DFT results

Task: estimate the r²SCAN result for MgK₄H₆ (P4/mnc).
Answer: hole eff. mass (ab plane) 8.1 m_e and hole effective mass along [001] 1.8 m_e

Q: What does PET-OMat-S (machine-learned potential) give for a neutral native B interstitial in CrZrB (P4/nmm) (relative to the pure elements, supercell of 24 atoms)?
A: The defect formation enthalpy ΔH_f is 0.94 eV.

Q: What does r²SCAN+rVV10 give for silicon dichloride (C2/c)?
A: The energy above hull (E_hull) is 92 meV atom⁻¹, the E_coh per atom is 3.64 eV per atom and the ρ is 1.89 g/cm^3.

Task: estimate the r²SCAN result for Al₃Mn₂ (P1̄).
Answer: elastic constant C45 22.8 GPa, elastic constant C46 -2.8 GPa and elastic constant C56 2.8 GPa

Task: estimate the r²SCAN+rVV10 result for tetradymite (Bi₂Te₂S) (R3̄m) (300 K).
Answer: median phonon mean free path for heat conduction 32 nm, median v_g of heat-carrying phonons 1.3 km/s and median relaxation time of heat-carrying phonons 24 ps

Q: What does r²SCAN+U give for CrCu₂Tl₃F₉ (C2/m)?
A: The Tl 6s PDOS at E_F (states/eV/Tl atom) is 0.00, the Tl 6p PDOS at E_F (states/eV/Tl atom) is 0.002, the Cu 3d PDOS at E_F (states/eV/Cu atom) is 0.51, the Cr 3d PDOS at E_F (states/eV/Cr atom) is 0.010 and the F 2p PDOS at E_F (states/eV/F atom) is 0.015.

Q: What does r²SCAN+rVV10 give for ordered Sn₀.₅Ge₀.₅Te (R3m) (remark: without LO-TO splitting)?
A: The highest-frequency Γ mode without LO–TO splitting is 185 cm-1.

Task: estimate the r²SCAN result for Pd₄La₂Ge₃As (P4mm).
Answer: imaginary part of the interband dielectric function at 3 eV 8.7 and imaginary part of the interband dielectric function at 5 eV 8.6